According to DFT (r2SCAN), orthorhombic intermetallic SrPtAu<sub>2</sub>In (space group Imm2, no. 44) has a D(E<sub>F</sub>) of 0.40 per eV per atom.
According to DFT (r2SCAN), PdNb3S6 (space group R-3) has a D(E<sub>F</sub>) of 0.73 per eV per atom.